First-principles data

- BiAlO₃ [No. 160]: DFT-LDA volume of the conventional unit cell (hexagonal axes, 15 atoms) 160.0 Å³
- Zr₅Si₃ [No. 140]: DFT (r2SCAN) unit-cell volume (32 atoms) 611.5 Å³, volume per atom 19.11 Å³
- V₂Bi₂Al₂O₉ [No. 55]: PBE+U unit cell volume 406.5 Å³, number of formula units Z 2
- CsInBiH [No. 156]: DFT (r2SCAN) conventional cell volume 134.8 Å³, number of atoms in the cell 4, volume per atom 33.69 Å³
- gamma-magnesium silver antimonide: DFT-LDA unit cell volume (12 atoms) 261.2 Å³
- Ir₂RhAg [No. 156]: DFT (PBEsol) unit cell volume 57.99 Å³, number of atoms in the cell 4
- HoTaOsIr [No. 216]: DFT (PBE) volume of the conventional unit cell 283.7 Å³, number of atoms in the cell 16
- ordered Hf₀.₅Zr₀.₅O₂ [No. 4]: DFT (PBEsol) volume of the unit cell 138.2 Å³, number of atoms in the cell 12